Formula, Space group, Method, Result
GaBPAs, P3m1, PET-MAD-S 1.6 (machine-learned potential), conventional cell volume 67.17 Å³; number of atoms in the cell 4
RbK2Ag3As2, R-3m, r2SCAN+rVV10, "volume of the conventional unit cell (hexagonal axes, Z = 3) 656.9 Å³"